Computed values

When SrAl$_{2}$O$_{7}$B$_{2}$ (R32) is calculated with DFT-HSE06, the theoretical electronic band gap is 6.39 eV.

When Pd$_{9}$B (R$\bar{3}$) is calculated with DFT-r2SCAN (remark: the magnetic order is undecided), the net magnetization is 0.07 μ_B/atom.

When Rh$_{2}$Al (I4/mmm) is calculated with DFT-PBEsol, the crystallographic density D$_{x}$ is 9.529 g/cm³, the average nearest-neighbor distance is 2.537 Å, the cell parameter a is 2.867 Å, the c is 9.870 Å and the mean Rh-site bond distance (CN = 14) is 2.796 Å.

When VNaRb$_{2}$I$_{6}$ (C2/m) is calculated with r²SCAN+rVV10, the formation energy is -1.24 eV atom⁻¹.